rhombohedral LaCd (space group R-3m) | PET-MAD-S 1.6 (machine-learned potential) | unit cell volume (hexagonal axes): 180.5 Å³ | number of atoms in the cell: 6
monoclinic KBe4As2P (space group C2/m) | HSE06 | unit cell volume (Z = 2): 265.8 Å³
rhombohedral CoTi2VO6 (space group R3) | PBE+U | unit cell volume (hexagonal axes, 30 atoms): 322.8 Å³
orthorhombic K2BC3N3 (space group Fdd2) | r2SCAN+rVV10 | unit cell volume (Z = 8): 1245 Å³